Task: estimate the r2SCAN+rVV10 result for Bi1 Fr1 Po2 (R3̄m).
Answer: volume of the conventional unit cell (hexagonal axes, 12 atoms) 527.8 Å³

Q: What does SevenNet-l3i5 (machine-learned potential) give for Li1 O6 Ru1 Sr2 (I4/m)?
A: The unit cell volume (20 atoms) is 246.2 Å³.

Task: estimate the PET-MAD-S 1.6 (machine-learned potential) result for ordered Cd₀.₆Zn₀.₄Se (Cm).
Answer: unit cell volume 524.2 Å³ and number of atoms in the cell 20

Task: estimate the SevenNet-0 (machine-learned potential) result for In1 O3 Sb1 (R3m).
Answer: unit cell volume (hexagonal axes, 15 atoms) 247.5 Å³

Task: estimate the r²SCAN result for Fe2 H6 Sm1 (P6/mmm).
Answer: volume of the unit cell 73.17 Å³ and number of formula units Z 1

Task: estimate the r²SCAN result for Au2 Ba1 Ca2 (I4/mmm).
Answer: unit cell volume (Z = 2) 311.8 Å³

Q: What does r²SCAN give for Pt3Te8 (P-3m1)?
A: The unit cell volume is 296.7 Å³ and the number of formula units Z is 1.

Task: estimate the SevenNet-l3i5 (machine-learned potential) result for Cs2RuBr6 (Fm-3m).
Answer: volume of the conventional unit cell 1332 Å³ and number of formula units Z 4

Q: What does r2SCAN+rVV10 give for Rb2PdSb2 (Cmcm)?
A: The unit cell volume is 693.8 Å³ and the number of atoms in the cell is 20.

Q: What does r²SCAN give for B2 Mg1 Os1 (Pnma)?
A: The volume of the unit cell is 175.4 Å³, the number of formula units Z is 4 and the volume per atom is 10.96 Å³.

Q: What does PBE+D3 give for Cl4 In1 Na1 (C2/m)?
A: The unit-cell volume is 312.0 Å³ and the number of atoms in the cell is 12.

Task: estimate the r²SCAN result for B4 Mg1 Ni1 (Cmmm).
Answer: unit-cell volume 206.6 Å³, number of formula units Z 4 and volume per atom 8.610 Å³